Simulation summary

crystal  space group  theory  result
beta-quartz GeO2  P6222  WC  volume of the conventional unit cell (Z = 3) 148.2 Å³
AsP5  Cm  rVV10  volume of the conventional unit cell 256.9 Å³; number of atoms in the cell 12; volume per atom 21.41 Å³
Zn4BeSe5  I-4  PBEsol+D3(BJ)  conventional cell volume (Z = 2) 410.5 Å³
OsTiLaO6  P312  r²SCAN  cell volume 120.4 Å³; number of atoms in the cell 9; volume per atom 13.38 Å³
TiMoSe4  P-6m2  PBE+D3(BJ)  volume of the conventional unit cell 121.8 Å³; number of atoms in the cell 6
Al3Ni2Ca2  C2/m  r²SCAN  cell volume V 261.9 Å³; number of formula units Z 2
TaScSrBaO6  I-4  HSE  unit-cell volume 270.2 Å³; number of formula units Z 2
NbVC  I-42d  GGA-PBEsol  cell volume V (24 atoms) 299.1 Å³; volume per atom 12.46 Å³
Co6W  I4/mmm  r²SCAN  cell volume 162.7 Å³; number of formula units Z 2; volume per atom 11.62 Å³
AlAg2Sr2  Fdd2  GGA-PBEsol  unit-cell volume (Z = 8) 1060 Å³
AuGaIn2O6  P-1  GGA-PBEsol  unit cell volume (Z = 1) 115.7 Å³
WTi5  P4/mmm  HSE  conventional cell volume 102.2 Å³; number of formula units Z 1
Ba9Ge4O  I4/m  GGA-PBEsol  unit cell volume 978.1 Å³; number of formula units Z 2
TaO3CN  P2_1  rev-vdW-DF2  unit cell volume (12 atoms) 179.3 Å³
LuRb3F6  C2/m  PET-MAD-S 1.6 (machine-learned potential)  unit cell volume 403.3 Å³; number of atoms in the cell 20
Y6C3Se2S  C2/m  HISS  cell volume V 471.4 Å³; number of atoms in the cell 24